{"formula": "AgSnGaF6", "sg": "P3, #143", "case": "(0001) plane strained biaxially by +1.5%", "xc": "r²SCAN+rVV10", "ε_⊥ (normal to the (0001) plane) [%]": -1.293}
{"formula": "Nb4GaC3", "sg": "P6_3/mmc, #194", "case": "(0001) plane strained biaxially by +0.8%", "xc": "r2SCAN meta-GGA", "ε_⊥ (normal to the (0001) plane) [%]": -0.634}
{"formula": "LuAl2Si2", "sg": "P-3m1, #164", "case": "(0001) plane strained biaxially by +0.8%", "xc": "r2SCAN meta-GGA", "ε_⊥ (normal to the (0001) plane) [%]": -0.571}